Calculated properties

[r2SCAN+rVV10] Cu2InGaTe4 [I-42m]: F_vib(50 K) = 22 meV per atom, F_vib(100 K) = 16 meV per atom, F_vib(200 K) = -10 meV per atom, F_vib(298 K) = -48 meV per atom, F_vib(600 K) = -207 meV per atom, F_vib(1000 K) = -478 meV per atom